Simulation summary

When SnNiAs (space group P21/c, #14) is calculated with DFT (r2SCAN), the Ni 3d PDOS at EF (states/eV/Ni atom) is 0.19, the Sn 5s PDOS at EF (states/eV/Sn atom) is 0.031, the Sn 5p PDOS at EF (states/eV/Sn atom) is 0.11, the As 4s PDOS at EF (states/eV/As atom) is 0.014 and the As 4p PDOS at EF (states/eV/As atom) is 0.20.
We ran DFT (r2SCAN) on MnCr3KH12 (space group P1, #1) and found that its shear modulus G is 27 GPa and its Young's modulus is 63 GPa.
We ran r²SCAN+rVV10 on HgPbBaCl6 (space group P-31c, #163) and found that its DOS-weighted average of E − E_VBM over occupied Hg 5d states is -5.19 eV, its 3p-projected electron count per Cl site in the occupied bands is 5.6 and its DOS-weighted average of E − E_VBM over occupied Cl 3p states is -1.60 eV.
When Ti2CsCl7 (space group P21/m, #11) is calculated with r²SCAN+U+rVV10, the E_f is -2.03 eV per atom.